{"formula": "Sn3Si3C8", "sg": "R3m, rhombohedral", "xc": "DFT (r2SCAN)", "unit-cell volume (hexagonal axes) [Å³]": 513.2, "number of formula units Z": 3}
{"formula": "CsCuBr3", "sg": "I4/mmm, tetragonal", "xc": "DFT (r2SCAN)", "unit-cell volume [Å³]": 619.4, "number of formula units Z": 4}
{"formula": "Lu4CGa2", "sg": "I4/mmm, tetragonal", "xc": "DFT (r2SCAN)", "volume of the unit cell [Å³]": 306.2, "number of formula units Z": 2, "volume per atom [Å³]": 21.87}
{"formula": "AgS", "sg": "F-43m, cubic", "xc": "DFT (r2SCAN)", "unit cell volume (Z = 4) [Å³]": 180.4, "volume per atom [Å³]": 22.55}
{"formula": "LaBiO2", "sg": "R-3m, rhombohedral", "xc": "DFT (PBEsol)", "unit cell volume (hexagonal axes, 12 atoms) [Å³]": 247.8}
{"formula": "Sc2InGa3N6", "sg": "Pm, monoclinic", "xc": "SOGGA", "unit cell volume (12 atoms) [Å³]": 125.9}
{"formula": "Al2Sc2Zr", "sg": "I4/mmm", "xc": "AM05", "unit cell volume [Å³]": 200.0, "number of atoms in the cell": 10}
{"formula": "NbV3O6", "sg": "R32", "xc": "r²SCAN+U", "volume of the unit cell (hexagonal axes) [Å³]": 647.4, "number of formula units Z": 6}
{"formula": "NaBO2", "sg": "R-3c, rhombohedral", "xc": "LAK", "unit cell volume (hexagonal axes, Z = 18) [Å³]": 762.5}
{"formula": "W3Mo6MnCr2", "sg": "Imm2, orthorhombic", "xc": "r²SCAN+rVV10", "unit cell volume (24 atoms) [Å³]": 348.2}
{"formula": "CaYCuGa", "sg": "F-43m, cubic", "xc": "PBEsol+SOC", "cell volume V (Z = 4) [Å³]": 345.3, "volume per atom [Å³]": 21.58}
{"formula": "rock-salt CdS", "sg": "Fm-3m", "xc": "DFT (PBEsol)", "volume of the conventional unit cell (Z = 4) [Å³]": 158.0}